First-principles data

r²SCAN+rVV10 predicts that Pb2LaO3I [No. 51] has a cell volume V of 616.6 Å³, a number of atoms in the cell of 28 and a volume per atom of 22.02 Å³.
PET-OMat-S (machine-learned potential) gives Al2TaNbN4O2 [P1] a volume of the conventional unit cell of 165.4 Å³ and a number of atoms in the cell of 10.